## NiBiCaO₅ in P2₁/c
r2SCAN+U results
me* (DOS): 3.6 m_e
effective density of states in the conduction band at 300 K: 1.7e+20 cm^-3
energy offset of the next same-spin conduction band: 0.07 eV
hole eff. mass: 9.4 m_e
hole density-of-states effective mass: 9.8 m_e
hole effective density of states (Nv) at 300 K: 7.7e+20 cm^-3

## Ti₅Te₈ in R3
GGA-PBEsol results
formation enthalpy: -0.73 eV per atom

## AlCuCo in P4/nmm
optB86b-vdW+SOC results
mean density of states in a window of roughly ±0.2 eV centred on EF: 0.724 states/eV per atom
largest on-site spin moment: 1.304 μ_B
largest orbital moment magnitude on any atom: 0.049 μ_B

## Na₂Cr₂O₇·2H₂O in P2₁
r²SCAN results
formation enthalpy: -1.63 eV per atom
measured: formation enthalpy -2575 kJ/mol for Na2Cr2O7(H2O)2 (298 K)